DFT results

r2SCAN+rVV10 predicts that MgCdSeS (R3m) has a S$_{vib}$(50 K) of 21.2 J/(mol K), a S$_{vib}$(100 K) of 51.2 J/(mol K), a S$_{vib}$(200 K) of 101.6 J/(mol K), a S$_{vib}$(298 K) of 136.8 J/(mol K), a S$_{vib}$(600 K) of 203.6 J/(mol K) and a S$_{vib}$(1000 K) of 254.0 J/(mol K).